Calculated properties

compound & symmetry & theory & result \\
\hline
Y2W2O7 & Imma & r²SCAN+U & unit-cell volume 548.7 Å³; number of formula units Z 4 \\
orthorhombic K3SbS4 & - & r²SCAN0 & unit-cell volume (32 atoms) 937.6 Å³ \\
Cu2PbSnTe4 & I-4 & PBEsol & unit-cell volume 509.8 Å³; number of atoms in the cell 16; volume per atom 31.86 Å³ \\
Sr2CaRh & Pnma & r2SCAN & unit-cell volume 552.0 Å³; number of atoms in the cell 16; volume per atom 34.50 Å³ \\